Computed values

[r2SCAN] La2Ir2Al (Immm): interband ε2 (3 eV) = 19, interband ε2 (5 eV) = 8.5
[r2SCAN] monoclinic ScPdAu4 (C2/m, No. 12): elastic constant (C46) = -15.4 GPa
[r2SCAN] Ac2H4Se (R-3m): electron effective mass = 1.10 electron masses
[r2SCAN] orthorhombic FeAl2 (Fddd, No. 70): volume = 13.0 Å³ per atom
[r2SCAN] orthorhombic Y2ZrRh2 (Immm, No. 71): electrons per atom (filled shells, Y 4d) = 1.9, band centre from the Fermi level (filled shells, Y 4d) = -1.98 eV, electrons per atom (filled shells, Zr 4d) = 3.0, band centre from the Fermi level (filled shells, Zr 4d) = -2.15 eV, electrons per atom (filled shells, Rh 4d) = 8.4, band centre from the Fermi level (filled shells, Rh 4d) = -2.79 eV
[r2SCAN] orthorhombic V5W3 (Cmmm, No. 65): interband ε2 (3 eV) = 19, interband ε2 (5 eV) = 18
[r²SCAN+U] rhombohedral CoIrF6 (R-3, No. 148): bulk modulus = 38 GPa
[r²SCAN+D3(BJ)] cubic LaAu4Zn (F-43m, No. 216): density of states within about 0.2 eV of the Fermi level = 0.540 states/eV per atom